barium zirconate in #140 by rigid-ion Morse (force field) -> unit cell volume 295.6 Å³, number of formula units Z 4
BiTi₂O₆ in #162 by r2SCAN -> unit cell volume (18 atoms) 213.7 Å³